Crystal & Symmetry & Functional & Formation energy [eV/atom] \\
\hline
TiNi$_{4}$Ge & C2/m & DFT (r2SCAN) & -0.34 \\
Li3Ga & Fm-3m & DFT (r2SCAN) & -0.22 \\
Li$_{6}$Ac$_{2}$O$_{5}$(O$_{2}$) & P-1 & DFT (r2SCAN) & -2.38 \\
Zr$_{5}$SbP$_{2}$ & I4/mcm & DFT (r2SCAN) & -1.19 \\